Calculated properties

Task: estimate the r2SCAN result for W₃Ni₃C (Fd3̄m, no. 227).
Answer: unscreened plasma energy of free electrons 1.99 eV, plasmonic quality −ε1/ε2 at 633 nm 0.24, sunlight absorbed by an opaque piece 36 %, daylight through a 10 nm film 16 % and mean interband ε2 from 800 to 2500 nm 57

Task: estimate the r2SCAN+rVV10 result for Sr₂PdPtBi₄ (Amm2, no. 38).
Answer: unscreened plasma energy of free electrons 3.85 eV, least unscreened plasma energy over polarisations 2.35 eV, lowest plasmon 10.51 eV, plasmonic quality −ε1/ε2 at 633 nm 0.15, sunlight absorbed by an opaque piece 44 % and daylight through a 10 nm film 38 %

Q: What does r2SCAN give for Sc₄AgAu₃ (R3̄m, no. 166)?
A: The unscreened plasma energy of free electrons is 4.71 eV, the least unscreened plasma energy over polarisations is 4.48 eV, the lowest plasmon is 11.72 eV, the plasmonic quality −ε1/ε2 at 633 nm is 0.48, the sunlight absorbed by an opaque piece is 42 % and the daylight through a 10 nm film is 57 %.

Q: What does r2SCAN give for Ag₅Al₇ (Amm2, no. 38)?
A: The unscreened plasma energy of free electrons is 6.53 eV, the least unscreened plasma energy over polarisations is 5.70 eV, the lowest plasmon is 13.79 eV, the plasmonic quality −ε1/ε2 at 633 nm is 0.98, the sunlight absorbed by an opaque piece is 20 % and the daylight through a 10 nm film is 15 %.

Q: What does r2SCAN give for CaAgZn₁₀ (Pmmm, no. 47)?
A: The unscreened plasma energy of free electrons is 5.74 eV, the least unscreened plasma energy over polarisations is 5.09 eV, the lowest plasmon is 11.21 eV, the plasmonic quality −ε1/ε2 at 633 nm is 0.46, the sunlight absorbed by an opaque piece is 27 % and the daylight through a 10 nm film is 17 %.

Q: What does r2SCAN give for Hf₄Ni₃Cu (Pmm2, no. 25)?
A: The unscreened plasma energy of free electrons is 3.14 eV, the least unscreened plasma energy over polarisations is 2.61 eV, the lowest plasmon is 15.63 eV, the sunlight absorbed by an opaque piece is 42 %, the daylight through a 10 nm film is 25 % and the width of hyperbolic range is 0.00 eV.

Q: What does r2SCAN give for Ca₄Al₅ (P6₃/mmc, no. 194)?
A: The unscreened plasma energy of free electrons is 2.67 eV, the lowest plasmon is 11.97 eV, the plasmonic quality −ε1/ε2 at 633 nm is 0.14, the sunlight absorbed by an opaque piece is 42 %, the daylight through a 10 nm film is 25 % and the width of hyperbolic range is 0.00 eV.

Task: estimate the r2SCAN result for Y₇Ge₃N₂ (Cmmm, no. 65).
Answer: unscreened plasma energy of free electrons 3.29 eV, least unscreened plasma energy over polarisations 3.11 eV, lowest plasmon 13.28 eV, sunlight absorbed by an opaque piece 52 %, daylight through a 10 nm film 36 % and width of hyperbolic range 0.00 eV

Task: estimate the r2SCAN result for Y2AgZn3Ga4 (P-4m2).
Answer: unscreened plasma energy of free electrons 5.00 eV, least unscreened plasma energy over polarisations 4.76 eV, lowest plasmon 13.58 eV, plasmonic quality −ε1/ε2 at 633 nm 0.14, sunlight absorbed by an opaque piece 38 % and daylight through a 10 nm film 21 %

Q: What does r2SCAN give for Hf₆Rh₅Ir (Immm, no. 71)?
A: The unscreened plasma energy of free electrons is 4.78 eV, the least unscreened plasma energy over polarisations is 4.26 eV, the lowest plasmon is 12.43 eV, the plasmonic quality −ε1/ε2 at 633 nm is 0.73, the sunlight absorbed by an opaque piece is 38 % and the daylight through a 10 nm film is 52 %.

Q: What does r2SCAN give for RhPdB (C2/m)?
A: The unscreened plasma energy of free electrons is 5.09 eV, the least unscreened plasma energy over polarisations is 4.59 eV, the lowest plasmon is 21.62 eV, the plasmonic quality −ε1/ε2 at 633 nm is 0.35, the sunlight absorbed by an opaque piece is 37 % and the daylight through a 10 nm film is 26 %.

Q: What does r2SCAN give for Zr3ZnAl3 (C2/m)?
A: The unscreened plasma energy of free electrons is 4.19 eV, the least unscreened plasma energy over polarisations is 2.52 eV, the lowest plasmon is 15.90 eV, the sunlight absorbed by an opaque piece is 47 %, the daylight through a 10 nm film is 29 % and the width of hyperbolic range is 0.00 eV.

Task: estimate the r2SCAN result for Sc₂Mg₅Al (Amm2, no. 38).
Answer: unscreened plasma energy of free electrons 3.55 eV, least unscreened plasma energy over polarisations 3.43 eV, lowest plasmon 12.21 eV, plasmonic quality −ε1/ε2 at 633 nm 0.47, sunlight absorbed by an opaque piece 37 % and daylight through a 10 nm film 27 %

Task: estimate the r2SCAN result for La₂Ir₂Ga (Immm, no. 71).
Answer: unscreened plasma energy of free electrons 3.70 eV, least unscreened plasma energy over polarisations 2.70 eV, lowest plasmon 12.44 eV, sunlight absorbed by an opaque piece 45 %, daylight through a 10 nm film 30 % and width of hyperbolic range 0.00 eV

Task: estimate the r2SCAN result for Rh₂ZnB₂ (I4/mmm, no. 139).
Answer: unscreened plasma energy of free electrons 3.55 eV, least unscreened plasma energy over polarisations 2.03 eV, lowest plasmon 11.04 eV, sunlight absorbed by an opaque piece 51 %, daylight through a 10 nm film 28 % and width of hyperbolic range 0.02 eV

Q: What does r2SCAN+rVV10 give for Sr₂Sc₂Sb₂S (I4/mmm, no. 139)?
A: The unscreened plasma energy of free electrons is 2.30 eV, the least unscreened plasma energy over polarisations is 1.38 eV, the lowest plasmon is 13.37 eV, the sunlight absorbed by an opaque piece is 65 %, the daylight through a 10 nm film is 44 % and the width of hyperbolic range is 0.00 eV.

Q: What does r2SCAN give for VFe₂Co (P4/mmm, no. 123)?
A: The unscreened plasma energy of free electrons is 4.86 eV, the least unscreened plasma energy over polarisations is 4.30 eV, the lowest plasmon is 15.73 eV, the sunlight absorbed by an opaque piece is 43 %, the daylight through a 10 nm film is 18 % and the width of hyperbolic range is 0.00 eV.

Q: What does r2SCAN give for EuCdSn (P6₃mc, no. 186)?
A: The unscreened plasma energy of free electrons is 1.49 eV, the least unscreened plasma energy over polarisations is 1.09 eV, the lowest plasmon is 11.20 eV, the sunlight absorbed by an opaque piece is 48 %, the daylight through a 10 nm film is 12 % and the width of hyperbolic range is 0.00 eV.

Q: What does r2SCAN give for Y8P3S4 (C2/m)?
A: The unscreened plasma energy of free electrons is 2.96 eV, the least unscreened plasma energy over polarisations is 2.82 eV, the lowest plasmon is 16.97 eV, the plasmonic quality −ε1/ε2 at 633 nm is 0.47, the sunlight absorbed by an opaque piece is 51 % and the daylight through a 10 nm film is 66 %.

Q: What does r2SCAN give for TaPdPt6 (P4/mmm)?
A: The unscreened plasma energy of free electrons is 5.09 eV, the least unscreened plasma energy over polarisations is 4.87 eV, the sunlight absorbed by an opaque piece is 34 %, the daylight through a 10 nm film is 10 %, the width of hyperbolic range is 0.00 eV and the mean interband ε2 from 800 to 2500 nm is 46.

Q: What does r2SCAN give for Ca2Ni4PdAs3 (P-4m2)?
A: The unscreened plasma energy of free electrons is 3.93 eV, the least unscreened plasma energy over polarisations is 2.90 eV, the lowest plasmon is 15.38 eV, the plasmonic quality −ε1/ε2 at 633 nm is 0.23, the sunlight absorbed by an opaque piece is 43 % and the daylight through a 10 nm film is 35 %.

Q: What does r2SCAN give for NbV4W3 (Pmmm)?
A: The unscreened plasma energy of free electrons is 6.78 eV, the least unscreened plasma energy over polarisations is 6.03 eV, the lowest plasmon is 11.99 eV, the sunlight absorbed by an opaque piece is 35 %, the daylight through a 10 nm film is 17 % and the width of hyperbolic range is 0.00 eV.

Task: estimate the r2SCAN result for PdPtCu₂ (P4/mmm, no. 123).
Answer: unscreened plasma energy of free electrons 5.99 eV, least unscreened plasma energy over polarisations 5.60 eV, plasmonic quality −ε1/ε2 at 633 nm 0.36, sunlight absorbed by an opaque piece 34 %, daylight through a 10 nm film 24 % and width of hyperbolic range 0.00 eV

Q: What does r2SCAN give for YPd₄CuGa₂ (R3̄m, no. 166)?
A: The unscreened plasma energy of free electrons is 5.50 eV, the least unscreened plasma energy over polarisations is 4.23 eV, the lowest plasmon is 12.33 eV, the plasmonic quality −ε1/ε2 at 633 nm is 0.69, the sunlight absorbed by an opaque piece is 34 % and the daylight through a 10 nm film is 38 %.

Q: What does r2SCAN give for Sr₂Pt₄ZnAs₃ (P4̄m2, no. 115)?
A: The unscreened plasma energy of free electrons is 4.16 eV, the least unscreened plasma energy over polarisations is 3.40 eV, the lowest plasmon is 14.20 eV, the plasmonic quality −ε1/ε2 at 633 nm is 0.05, the sunlight absorbed by an opaque piece is 46 % and the daylight through a 10 nm film is 33 %.

Q: What does r2SCAN give for HfZrIr (Pnma, no. 62)?
A: The unscreened plasma energy of free electrons is 3.12 eV, the least unscreened plasma energy over polarisations is 2.82 eV, the lowest plasmon is 15.32 eV, the sunlight absorbed by an opaque piece is 49 %, the daylight through a 10 nm film is 25 % and the width of hyperbolic range is 0.00 eV.

Task: estimate the r2SCAN result for VNi₂Pd (I4/mmm, no. 139).
Answer: unscreened plasma energy of free electrons 3.91 eV, least unscreened plasma energy over polarisations 3.39 eV, lowest plasmon 10.90 eV, plasmonic quality −ε1/ε2 at 633 nm 0.01, sunlight absorbed by an opaque piece 33 % and daylight through a 10 nm film 8 %

Q: What does r2SCAN give for AuGeS (Pca2₁, no. 29)?
A: The unscreened plasma energy of free electrons is 2.84 eV, the least unscreened plasma energy over polarisations is 2.27 eV, the lowest plasmon is 17.56 eV, the sunlight absorbed by an opaque piece is 51 %, the daylight through a 10 nm film is 23 % and the width of hyperbolic range is 0.00 eV.

Q: What does r2SCAN give for Li₃Pd₄Ge (I4/mmm, no. 139)?
A: The unscreened plasma energy of free electrons is 5.33 eV, the plasmonic quality −ε1/ε2 at 633 nm is 0.41, the sunlight absorbed by an opaque piece is 34 %, the daylight through a 10 nm film is 28 %, the width of hyperbolic range is 0.00 eV and the mean interband ε2 from 800 to 2500 nm is 36.

Task: estimate the r2SCAN result for Pd₁₅CuIn₄ (P4/mmm, no. 123).
Answer: unscreened plasma energy of free electrons 4.19 eV, least unscreened plasma energy over polarisations 3.77 eV, plasmonic quality −ε1/ε2 at 633 nm 0.29, sunlight absorbed by an opaque piece 34 %, daylight through a 10 nm film 22 % and width of hyperbolic range 0.00 eV

Q: What does r2SCAN give for La₂RhAl₇ (P4̄m2, no. 115)?
A: The unscreened plasma energy of free electrons is 2.80 eV, the least unscreened plasma energy over polarisations is 2.03 eV, the lowest plasmon is 13.84 eV, the plasmonic quality −ε1/ε2 at 633 nm is 0.20, the sunlight absorbed by an opaque piece is 39 % and the daylight through a 10 nm film is 19 %.

Q: What does r2SCAN+rVV10 give for SnSbSe₄ (C2/m, no. 12)?
A: The unscreened plasma energy of free electrons is 2.75 eV, the least unscreened plasma energy over polarisations is 1.87 eV, the lowest plasmon is 0.83 eV, the interband onset is 0.95 eV, the width of clear window above plasmon is 0.12 eV and the sunlight absorbed by an opaque piece is 67 %.